Computed values

## Zr3NbC2N2 (space group R-3m)
r2SCAN results
mean atomic volume: 12 Å3/atom

## reidite (ZrSiO4) (space group I41/a), Cl on O's site
HSE06 results
remark: further charges may be stable
(+/0) donor level above the valence band: 5.33 eV
(+/0) donor level below the conduction band: 0.65 eV

## PrCu4Al (space group Cmmm)
r2SCAN results
B0: 109 GPa

## K3PmDy2O6 (space group C2/m)
r2SCAN results
remark: 4f levels left out
energy above hull (E_hull): 4 meV atom⁻¹
calculated density: 5.75 g cm⁻³

## CaCu4Au (space group P-6m2)
phonons alone in r2SCAN, at 300 K results
electron mean free path λ at 300 K (r2SCAN): 15.4 nm

## potassium hexaiodotellurate (space group Fm-3m)
r2SCAN+D3(BJ)-ATM results
average electron effective mass: 0.26 m₀

## cubic Ge(110)/tetragonal MgSiAs2(110) heterostructure, fit 3
r2SCAN+rVV10 with dielectric-dependent hybrid r2SCAN band edges results
remark: this method missed its lab check
valence-band edge of Ge above that of MgSiAs2: 1.18 eV
conduction-band edge of Ge above that of MgSiAs2: -0.19 eV

## BaAuBi (space group P6_3/mmc)
HSE06 results
computed Eg (with SOC): 0.00 eV